Computed values

| compound | space group | theory | remark | result |
|---|---|---|---|---|
| YNbCo2Ge2Si2 | Pmma | r2SCAN meta-GGA | - | magnetic moment 0.00 μB per formula unit |
| Nb6Mn6Ge4BSb | P-62m | r2SCAN meta-GGA | - | total spin moment 0.00 μB/formula unit |
| Ca2Y5Fe2 | Cmce | r2SCAN meta-GGA | - | total spin moment 0.00 μB per formula unit |
| La10In3Sb3 | P-62m | r2SCAN meta-GGA | - | net moment per formula unit 0.00 μB |
| Sc2Mo3Si4 | Pnma | r2SCAN meta-GGA | - | magnetic moment 0.00 μB per formula unit |
| Co3Ni | P-6m2 | DFT (PBEsol) | - | net moment 5.46 μB/formula unit |
| Cs2MoCdF6 | Fm-3m | PW91 | another spin order may be lower | magnetic moment 2.0 μB per formula unit |
| Mn2RuC6P6 | P-31m | HSE06 hybrid DFT | - | magnetic moment 0.00 μB/formula unit |
| Pb2TiVS6 | Pmm2 | DFT (PBEsol) | another spin order may be lower | net magnetic moment 0.97 μB/formula unit |
| RbTl4F5 | I-4 | PBE0 | - | magnetic moment per formula unit 0.00 μB |
| MgPdBi2 | Pmn21 | r2SCAN+rVV10 | - | net magnetic moment 0.00 μB/formula unit |
| Ag16Mg7CdO32 | I-4 | HSE06 hybrid DFT | - | net moment per formula unit 0.00 μB |
| MnFeNi2 | P4/mmm | DFT (PBEsol) | - | magnetic moment 7.49 μB per formula unit |
| V2Rh5Si | Pbam | r2SCAN meta-GGA | - | total magnetic moment per formula unit 0.00 μB |
| LiB2F7 | C2/m | r2SCAN meta-GGA | - | total spin moment 0.00 μB per formula unit |
| Nb5Co4Ge | C2/m | r2SCAN meta-GGA | - | net magnetic moment 0.64 μB per formula unit |